Computed values

optB88-vdW gives Ba2MgH6 (Fm-3m) a formation energy from the elements of -0.66 eV/atom.